formula & space group & system & theory & remark & result \\
\hline
Co$_6$MnAs$_4$ & No. 187 & - & DFT-r2SCAN & - & density of states at the Fermi level 0.42 per eV per atom \\
cesium octahydridotriborate (CsB$_3$H$_8$) & No. 63 & - & DFT-r2SCAN & - & ΔE$_f$ -0.28 eV atom⁻¹ \\
Zn$_3$SnSe$_3$Te & No. 156 & - & DFT-r2SCAN & - & m$_e$* 0.85 mₑ \\
glassy Ta$_{0.65}$Al$_{0.35}$O$_{2.15}$ & - & - & r²SCAN+rVV10 & a learned potential made the glass & specific heat capacity in the harmonic approximation at 100 K 0.140 J g⁻¹ K⁻¹; specific heat capacity in the harmonic approximation at 150 K 0.211 J g⁻¹ K⁻¹; specific heat capacity in the harmonic approximation at 200 K 0.268 J g⁻¹ K⁻¹; specific heat capacity in the harmonic approximation at 250 K 0.312 J g⁻¹ K⁻¹; specific heat capacity in the harmonic approximation at room temperature 0.346 J g⁻¹ K⁻¹; specific heat capacity in the harmonic approximation at 400 K 0.392 J g⁻¹ K⁻¹ \\
SnMn$_3$C & No. 221 & - & r²SCAN+DMFT at 600 K with a fixed double counting & - & relative change in ρ at one-tenth of the assumed scattering rate 0.00 %; thermoelectric power factor S²σ of the paramagnetic phase at 600 K from DMFT 0.1 μW/(cm K²); κ$_e$(600 K) from paramagnetic DMFT 6.5 W/m·K \\
PdAgSe$_4$ & No. 10 & - & DFT-r2SCAN & - & density of states at the Fermi level 0.43 per eV per atom \\
FeMnHf$_2$ & No. 225 & - & DFT-r2SCAN & - & absorption cross section per unit volume of a small sphere in water from 400 to 700 nm 17 μm²/μm³; absorption cross section per unit volume of a small sphere in water from 700 to 1350 nm 8.2 μm²/μm³ \\
IrTiGe & No. 187 & - & DFT-HSE06 & without LO-TO splitting & maximum zone-center phonon frequency (no LO-TO splitting) 266 1/cm \\
InFeCsF$_6$ & No. 5 & - & r²SCAN+U & - & V$_{zz}$(Cs) -7.07 ×10²¹ V/m²; EFG asymmetry parameter η at the Cs site 0.16; magnitude of the Cs quadrupole coupling constant 0.587 MHz; highest Cs NQR frequency 0.125 MHz; V$_{zz}$(Fe) 20.1 ×10²¹ V/m²; EFG asymmetry parameter η at the Fe site 0.17 \\
Zn2SnS4 & I-42m & - & DFT-HSE06 & - & calculated VBM–CBM gap 2.82 eV \\
Cu$_2$Ag$_2$O$_3$ & No. 141 & - & DFT-r2SCAN & - & specific heat c$_v$ at 298 K 0.369 J g⁻¹ K⁻¹ \\
RhNb$_2$S$_6$ & No. 12 & - & r²SCAN+rVV10 & - & reflectivity at 450 nm 34 %; reflectivity at 550 nm 35 %; reflectivity at 633 nm 36 %; reflectivity at 650 nm 35 % \\
disodium pentasulfide (Na$_2$S$_5$) & No. 32 & - & r²SCAN shifted to the HSE06 gap & - & calculated onset energy in excess of the band gap E$_g$ 0.17 eV; optical absorption coefficient for vertical transitions at a wavelength of 589 nm 0.00 per μm; ideal solar conversion efficiency of a 0.5 micron thick PV cell without phonon-assisted absorption 8.0 % \\
Mg2GaSbN4 & Pmn21 & - & DFT-r2SCAN & - & bulk elastic modulus 143 GPa \\
Zn$_6$Mg$_2$Ca & No. 71 & - & DFT-r2SCAN & - & volume per atom 18.4 A^3/atom \\
AlB2-type TaB2 & P6/mmm & dilute Nb solute on Ta's site & DFT-r2SCAN & - & E$_{sol}$ at the solubility limit -0.14 eV; relaxation volume ΔV$_{rel}$ 0.3 Å³ per solute atom; strongest impurity–vacancy binding energy (vacancy on a neighbouring site) -0.05 eV \\
Sn$_3$PbTe$_4$ & No. 221 & - & r²SCAN + SOC & - & E$_g$ (r2SCAN+SOC) 0.00 eV \\
ZnCaSrP$_2$ & No. 36 & La replacing Sr (La$_{\mathrm{Sr}}$), at the chemical potential limit most favorable to the defect & r²SCAN with HSE06 band edges & - & defect formation energy at mid-gap 0.20 eV \\
K3BrCl2 & P-3m1 & - & r²SCAN+rVV10 & - & average Bader volume of K 21.5 Å3; average Bader volume of Br 46.2 Å3; average Bader volume of Cl 39.9 Å3 \\
Pr$_2$LiCsS$_4$ & No. 63 & - & r²SCAN+rVV10 & - & closest Li–S contact distance 2.41 Å; closest Pr–S contact distance 2.83 Å; closest Cs–S contact distance 3.46 Å \\
Ca2NbO4 & Pbam & - & DFT-r2SCAN & - & maximum local moment m$_{max}$ 0.41 μB; μ_0M_s 0.00 T; min(E$_{non}$-FM) − E$_{FM}$ -30 meV per magnetic atom \\
Bi$_2$Te & No. 164 & - & DFT-HSE06 & - & calculated VBM–CBM gap 0.00 eV \\
Li$_2$Rb$_2$SiO$_4$ & No. 2 & Ce replacing Li (Ce$_{\mathrm{Li}}$) & DD-RSH-CAM & - & acceptor ionization energy (0/-) 7.75 eV; (0/-) level's depth below the conduction band minimum 0.49 eV \\
NiNb$_3$Si$_3$ & No. 12 & - & DFT-r2SCAN & - & C11 344 GPa; C12 155 GPa; C13 133 GPa; C22 303 GPa; C23 153 GPa; C33 340 GPa \\